lanthanum manganese vanadium oxide (La2MnVO6) (P2_1/c, No. 14) | r²SCAN+U | effective density of valence states at 300 K 2.7e+19 per cm³ | distance to the next valence band of its spin 0.01 eV | distance to the valence top of the other spin 2.11 eV
elpasolite Cl6Cs2GdK | r²SCAN+rVV10 | effective density of valence states at 300 K 8.5e+20 per cm³ | distance to the next valence band of its spin 0.00 eV | distance to the valence top of the other spin 0.00 eV